Computed values

At the DFT (r2SCAN) level, monoclinic Y2SrSe4 (P2/c) shows a magnetic moment per formula unit of 0.00 μB.
According to hybrid DFT (HSE06), tetragonal MgBaTe2 (I-42d) has a magnetic moment per formula unit of 0.00 μB.